{"formula": "AuRhFe2", "sg": "C2/m", "xc": "DFT-PBEsol", "volume of the conventional unit cell (Z = 2) [Å³]": 108.1}
{"formula": "PdK2F4", "sg": "I4/mmm", "xc": "MACE-MPA-0 (machine-learned potential)", "volume of the conventional unit cell [Å³]": 249.9, "number of formula units Z": 2, "volume per atom [Å³]": 17.85}
{"formula": "Ga2BeAu2", "sg": "P3m1", "xc": "DFT-r2SCAN", "cell volume V (5 atoms) [Å³]": 83.85, "volume per atom [Å³]": 16.77}
{"formula": "CoPt2Ni", "sg": "P3m1", "xc": "PET-OMat-S (machine-learned potential)", "unit cell volume (4 atoms) [Å³]": 54.38, "volume per atom [Å³]": 13.60}